First-principles data

Compound; Space group; Method; n(589 nm) at 38° from the a axis; Refractive index along the b axis at 589 nm; Refractive index at 589 nm at 32° to the c axis
PbCPH6Br3; Pm; r²SCAN shifted to the HSE06 gap with spin–orbit coupling; 2.37; 2.45; 2.51